We ran PBEsol+DMFT on the (10-10) face of hexagonal Nb2Cu3Al (P6_3/mmc, hexagonal) (4.3 Å thin film) and found that its electronic specific heat coefficient is 7.734 mJ/(mol K²).
When tetragonal TaCoAu (I4mm, tetragonal) is calculated with r²SCAN, the E above hull is 43 meV per atom, the cohesive energy of the solid is 5.46 eV/atom, the DOS(E_F) is 0.19 per eV per atom, the Sommerfeld parameter γ from the bare DOS at E_F is 1.32 mJ/(mol K²), the density ρ is 15.93 g/cm3 and the E_form (SOC) is -0.123 eV/atom.
When Ca2Ag4InGa3 (P-4m2) is calculated with r²SCAN, the E above hull is 74 meV per atom, the cohesive energy of the solid is 2.94 eV/atom, the DOS(E_F) is 0.45 per eV per atom, the Sommerfeld parameter γ from the bare DOS at E_F is 10.6 mJ/(mol K²) and the density ρ is 6.50 g/cm3.
When monoclinic HfZr2S6 (C2/m, monoclinic) is calculated with r2SCAN+rVV10, the heat capacity at 50 K and constant volume is 45.0 J/(mol K), the heat capacity at 100 K and constant volume is 109.8 J/(mol K), the heat capacity at 200 K and constant volume is 180.0 J/(mol K), the heat capacity at 298 K and constant volume is 202.5 J/(mol K), the heat capacity at 600 K and constant volume is 218.7 J/(mol K) and the heat capacity at 1000 K and constant volume is 222.3 J/(mol K).
When tetragonal BaScMgBi2 (I-4m2, tetragonal) is calculated with r2SCAN+rVV10, the E above hull is 67 meV per atom, the cohesive energy of the solid is 3.46 eV/atom, the DOS(E_F) is 0.49 per eV per atom, the Sommerfeld parameter γ from the bare DOS at E_F is 5.75 mJ/(mol K²), the density ρ is 6.49 g/cm3 and the E_form (SOC) is -0.770 eV/atom.
When trigonal Ni7SnAl4 (P-3m1, trigonal) is calculated with PBEsol+DMFT, the electronic specific heat coefficient is 15.19 mJ/(mol K²).
We ran r²SCAN on SrCoSn2 (Cmcm) and found that its E above hull is 120 meV per atom, its cohesive energy of the solid is 3.59 eV/atom, its DOS(E_F) is 0.40 per eV per atom, its Sommerfeld parameter γ from the bare DOS at E_F is 3.80 mJ/(mol K²), its density ρ is 6.33 g/cm3 and its E_form (SOC) is -0.334 eV/atom.
When tetragonal Ni5Pt7 (P4/mmm, tetragonal) is calculated with PBEsol, harmonic, at constant volume, the constant-volume heat capacity at 298 K (PBEsol, harmonic approximation) is 284 J/(mol K).
When tetragonal CaIr2Zn9 (I4_1/amd, tetragonal) is calculated with r²SCAN, the E above hull is 27 meV per atom, the cohesive energy of the solid is 2.75 eV/atom, the DOS(E_F) is 0.36 per eV per atom, the Sommerfeld parameter γ from the bare DOS at E_F is 10.1 mJ/(mol K²), the density ρ is 8.92 g/cm3 and the E_form (SOC) is -0.283 eV/atom.
We ran r²SCAN on hexagonal Ti2InN (P6_3/mmc, hexagonal) and found that its E above hull is 0.0 meV per atom, its cohesive energy of the solid is 5.35 eV/atom, its DOS(E_F) is 0.54 per eV per atom, its Sommerfeld parameter γ from the bare DOS at E_F is 5.12 mJ/(mol K²) and its density ρ is 6.52 g/cm3. In experiments on it, the density is 6.54 g/cm³ (theoretical density from lattice parameters).
We ran r2SCAN+rVV10 on Ba2AuSb2 (C2/m) and found that its E above hull is 52 meV per atom, its cohesive energy of the solid is 3.84 eV/atom, its DOS(E_F) is 0.05 per eV per atom, its Sommerfeld parameter γ from the bare DOS at E_F is 0.60 mJ/(mol K²), its density ρ is 6.95 g/cm3 and its E_form (SOC) is -1.076 eV/atom.
We ran r2SCAN, harmonic, at constant volume on NiRuBe2 (Fm-3m) and found that its harmonic phonon specific heat C_ph at 298 K using the r2SCAN functional is 79.6 J/(mol K).
When Ta2Mo9 (C2/m) is calculated with r²SCAN, the E above hull is 1 meV per atom, the cohesive energy of the solid is 6.16 eV/atom, the DOS(E_F) is 0.47 per eV per atom, the Sommerfeld parameter γ from the bare DOS at E_F is 12.1 mJ/(mol K²), the density ρ is 11.56 g/cm3 and the E_form (SOC) is -0.106 eV/atom.
When Fe3Si2 (R-3m) (-2.25% biaxial strain in the (0001) plane, other dimensions held) is calculated with PBEsol+DMFT, the electronic specific heat coefficient is 50.05 mJ/(mol K²).
We ran r²SCAN on rhombohedral PtSc6O12 (R-3, rhombohedral) and found that its E above hull is 73 meV per atom, its cohesive energy of the solid is 6.45 eV/atom, its DOS(E_F) is 0.18 per eV per atom, its Sommerfeld parameter γ from the bare DOS at E_F is 8.2 mJ/(mol K²), its density ρ is 5.06 g/cm3 and its E_form (SOC) is -3.098 eV/atom.
When amorphous W59Mo31B10 is calculated with r²SCAN (remark: a learned potential made the glass; some cells are partly ordered), the Fermi-level density of states is 0.63 per eV per atom and the bare electronic specific heat coefficient is 1.8 ×10⁻⁴ k_B/K per atom.